Calculated properties

HSE06, on the structure from r2SCAN+U, of the electrons alone, at long wavelengths gives orthorhombic LaO3V a refractive index of 2.261 and a birefringence of 0.116. PBEsol predicts that orthorhombic LiMgO4V (#63) (remark: of the electrons alone, at long wavelengths) has a refractive index of 1.91 and a birefringence of 0.0240.